ordered CdSn$_{0.5}$Si$_{0.5}$As$_{2}$ (I$\bar{4}$, No. 82) / G₀W₀@HSE06 with spin-orbit coupling / signed inversion gap at the G0W0 level (negative when bands are inverted): 1.01 eV / energy margin of the topological classification (G0W0): 1.01 eV
Sb2Se2S (R-3m) / G₀W₀@HSE06 with spin-orbit coupling / signed inversion gap at the G0W0 level (negative when bands are inverted): 0.37 eV / energy margin of the topological classification (G0W0): 0.37 eV / lasting inversion energy from one-shot GW: 0.37 eV